## K2Ni12As7 (#174)
r2SCAN meta-GGA results
Ni 3d partial density of states at the Fermi level per eV per Ni atom: 0.73
As 4s partial density of states at the Fermi level per eV per As atom: 0.029
As 4p partial density of states at the Fermi level per eV per As atom: 0.43

## Ca3Pd2Au (#65)
r2SCAN meta-GGA results
Ca 3d partial density of states at the Fermi level per eV per Ca atom: 0.23
Pd 4d partial density of states at the Fermi level per eV per Pd atom: 0.067
Au 5d partial density of states at the Fermi level per eV per Au atom: 0.031

## Ba2GaSnN (#11)
r²SCAN+rVV10 results
Ba 5d partial density of states at the Fermi level per eV per Ba atom: 0.061
Ga 4s partial density of states at the Fermi level per eV per Ga atom: 0.001
Ga 4p partial density of states at the Fermi level per eV per Ga atom: 0.082
Sn 5s partial density of states at the Fermi level per eV per Sn atom: 0.001
Sn 5p partial density of states at the Fermi level per eV per Sn atom: 0.072
N 2p partial density of states at the Fermi level per eV per N atom: 0.040

## YSc3Pt4 (#123)
r2SCAN meta-GGA results
Y 4d partial density of states at the Fermi level per eV per Y atom: 0.46
Sc 3d partial density of states at the Fermi level per eV per Sc atom: 0.54
Pt 5d partial density of states at the Fermi level per eV per Pt atom: 0.23

## Mg6GaSi2 (#71)
r2SCAN meta-GGA results
Ga 4s partial density of states at the Fermi level per eV per Ga atom: 0.072
Ga 4p partial density of states at the Fermi level per eV per Ga atom: 0.48
Si 3p partial density of states at the Fermi level per eV per Si atom: 0.33

## Sr2Au3Ga4Al (P-4m2)
r2SCAN meta-GGA results
Sr 4d partial density of states at the Fermi level per eV per Sr atom: 0.44
Au 5d partial density of states at the Fermi level per eV per Au atom: 0.10
Ga 4s partial density of states at the Fermi level per eV per Ga atom: 0.046
Ga 4p partial density of states at the Fermi level per eV per Ga atom: 0.47
Al 3p partial density of states at the Fermi level per eV per Al atom: 0.23

## Ca2AgSi (#11)
r2SCAN meta-GGA results
Ca 3d partial density of states at the Fermi level per eV per Ca atom: 0.40
Ag 4d partial density of states at the Fermi level per eV per Ag atom: 0.042
Si 3p partial density of states at the Fermi level per eV per Si atom: 0.79

## La2Rh4AgSb3 (#115)
r2SCAN meta-GGA results
La 5d partial density of states at the Fermi level per eV per La atom: 0.42
La 4f partial density of states at the Fermi level per eV per La atom: 0.064
Rh 4d partial density of states at the Fermi level per eV per Rh atom: 0.52
Ag 4d partial density of states at the Fermi level per eV per Ag atom: 0.054
Sb 5s partial density of states at the Fermi level per eV per Sb atom: 0.010
Sb 5p partial density of states at the Fermi level per eV per Sb atom: 0.28

## Nb2Co3Rh3 (Pmmm)
r2SCAN meta-GGA results
Nb 4d partial density of states at the Fermi level per eV per Nb atom: 0.25
Co 3d partial density of states at the Fermi level per eV per Co atom: 0.83
Rh 4d partial density of states at the Fermi level per eV per Rh atom: 0.29

## Y3MgSc3S8 (R-3m)
r2SCAN meta-GGA results
Y 4d partial density of states at the Fermi level per eV per Y atom: 0.45
Sc 3d partial density of states at the Fermi level per eV per Sc atom: 0.75
S 3p partial density of states at the Fermi level per eV per S atom: 0.049

## MgZn7 (#225)
r2SCAN meta-GGA results
Zn 3d partial density of states at the Fermi level per eV per Zn atom: 0.008

## Hf6CoIr5 (#10)
r2SCAN meta-GGA results
Hf 5d partial density of states at the Fermi level per eV per Hf atom: 0.54
Co 3d partial density of states at the Fermi level per eV per Co atom: 0.22
Ir 5d partial density of states at the Fermi level per eV per Ir atom: 0.35

## Ca2InSn2 (#127)
r2SCAN meta-GGA results
Ca 3d partial density of states at the Fermi level per eV per Ca atom: 0.36
In 5s partial density of states at the Fermi level per eV per In atom: 0.16
In 5p partial density of states at the Fermi level per eV per In atom: 0.34
Sn 5s partial density of states at the Fermi level per eV per Sn atom: 0.048
Sn 5p partial density of states at the Fermi level per eV per Sn atom: 0.38

## ScTiCoRu (F-43m)
r2SCAN meta-GGA results
Sc 3d partial density of states at the Fermi level per eV per Sc atom: 0.18
Ti 3d partial density of states at the Fermi level per eV per Ti atom: 0.38
Co 3d partial density of states at the Fermi level per eV per Co atom: 0.19
Ru 4d partial density of states at the Fermi level per eV per Ru atom: 0.19

## Cr3CoP4 (#6)
r2SCAN meta-GGA results
Cr 3d partial density of states at the Fermi level per eV per Cr atom: 0.66
Co 3d partial density of states at the Fermi level per eV per Co atom: 0.53
P 3p partial density of states at the Fermi level per eV per P atom: 0.16

## MgNiPtGa (#119)
r2SCAN meta-GGA results
Ni 3d partial density of states at the Fermi level per eV per Ni atom: 0.41
Pt 5d partial density of states at the Fermi level per eV per Pt atom: 0.17
Ga 4s partial density of states at the Fermi level per eV per Ga atom: 0.048
Ga 4p partial density of states at the Fermi level per eV per Ga atom: 0.34